Calculated properties

At the a hydrogen-like model (on r²SCAN's band mass) level, H at an interstitial site in ordered Mg$_{2.5}$Zn$_{0.5}$N$_2$ in Pmmn (remark: a hydrogen-like estimate) shows a distance of the deepest charge transition level from the closer band edge of 0.02 eV.

According to r²SCAN+rVV10, against HSE06's band edges, As on Se's site in Na3SbSe3 in P213 has a distance of the deepest charge transition level from the closer band edge of 1.15 eV, a donor ionisation energy (E$_C$ − E$_D$) of 1.88 eV and a dopant acceptor level above the VBM of 1.15 eV.

According to r²SCAN+rVV10, against HSE06's band edges, H at an interstitial site in CuBS$_2$ in P2$_1$/c has a distance of the deepest charge transition level from the closer band edge of 0.52 eV, a donor ionisation energy (E$_C$ − E$_D$) of 1.24 eV and an acceptor transition level relative to the valence band maximum of 0.52 eV.